HfTi3O8 in No. 166
functional: PBEsol
unit cell volume (hexagonal axes): 342.2 Å³
number of formula units Z: 3

VCrB2 in No. 38
functional: r2SCAN
volume of the conventional unit cell (8 atoms): 68.64 Å³
volume per atom: 8.580 Å³

NiAgIn2 in No. 11
functional: r2SCAN
unit cell volume: 147.0 Å³
number of formula units Z: 2

SrCu2PbSb2 in No. 164
functional: r2SCAN
unit cell volume: 152.8 Å³
number of atoms in the cell: 6

CaZnFe4O8 in No. 160
functional: PET-OMat-S (machine-learned potential)
unit-cell volume (hexagonal axes): 494.2 Å³
number of formula units Z: 3
volume per atom: 11.77 Å³

Zn2Mo3O8 in No. 186
functional: r2SCAN+U+rVV10
volume of the unit cell: 283.4 Å³
number of atoms in the cell: 26

LaAuSi in Pmmm
functional: PBEsol
unit-cell volume (Z = 2): 134.9 Å³
volume per atom: 22.48 Å³

KInBr3 in No. 148
functional: PBEsol
unit-cell volume (hexagonal axes, Z = 6): 1052 Å³